Computed values

AgCuZnSiSe4 (I-4, #82) was studied in HSE06, where its lowest optical-branch frequency at the BZ center (negative for an imaginary mode) equals 51.19 cm^-1.

AgCu5 (R32, #155) was studied in r2SCAN, where its bulk resistivity × MFP, c direction equals 8.680 10⁻¹⁶ Ω m².

ordered Mg0.5Cd0.5S (Cm, #8) was studied in HSE06, where its atomic volume equals 24 Å^3/atom.

ordered ZrSb0.5P0.5 (P63/mmc, #194) was studied in r2SCAN, where its calculated E_gap equals 0.0 eV.

Within r2SCAN+rVV10, PdC10N2H10I2 (C2/m, #12) is found to have an elastic stiffness constant C44 of 3.6 GPa, an elastic stiffness constant C55 of 5.0 GPa, an elastic stiffness constant C66 of 6.7 GPa, an elastic stiffness constant C15 of 3.8 GPa, an elastic stiffness constant C25 of -8.3 GPa and an elastic stiffness constant C35 of 1.7 GPa.

Within r2SCAN with HSE06 band edges, interstitial H in CaIn2S4 (Cccm) (in the growth that favours it most) (remark: further charges may be stable) is found to have a defect formation energy at the valence band maximum (q = +1) of -0.24 eV and a defect formation energy at the valence band maximum (q = -1) of 4.28 eV.

Within r2SCAN+rVV10, R-3m copper indium oxide (01-12) covered by P42/mnm titanium dioxide (110) is found to have a shortest nearest-neighbour distance across the interface of 2.02 angstrom.

BaMg2ZnGa (I4mm) was studied in r2SCAN, where its elastic stiffness constant C11 equals 79.2 GPa, its elastic stiffness constant C12 equals 10.4 GPa, its elastic stiffness constant C13 equals 28.2 GPa, its elastic stiffness constant C33 equals 51.5 GPa, its elastic stiffness constant C44 equals 25.9 GPa and its elastic stiffness constant C66 equals 21.1 GPa.

Fm-3m copper(111) covered by P-6m2 zirconium monotelluride (11-20) was studied in r2SCAN+rVV10, where its work of separation (WoS) equals 2.04 J/m^2, its shortest nearest-neighbour distance across the interface equals 2.59 angstrom and its ΔΦ (film relative to the substrate) equals -1.20 eV.

Within r2SCAN+U shifted to the HSE06 gap, NiCoSnF6 (P312) is found to have a long-wavelength limit of the optical refractive index n_∞ of 1.67, an electronic dielectric constant of 2.79, a 589 nm refractive index of 1.70, a birefringence Δn at long wavelengths of 0.004, a double refraction for 589 nm light of 0.004 and a V-number of 31.

BaHf(BO3)2 (R-3c, #167) was studied in GW (G₀W₀@r2SCAN), where its calculated E_gap equals 7.8 eV.

Within PET-OMat-S (machine-learned potential), TiRu2RhAl2 (P4mm, #99) is found to have a lowest optical-branch frequency at the BZ center (negative for an imaginary mode) of 113.3 cm^-1.